Simulation summary

Compound	Space group	Method	Result
PdPt3S4	P42/m	r²SCAN	mass density 9.92 g/cm^3; formation energy with respect to competing phases 23 meV atom⁻¹; cohesive energy 4.62 eV per atom
CsLuS2	R-3m	HSE06	computed minimum direct band gap 3.78 eV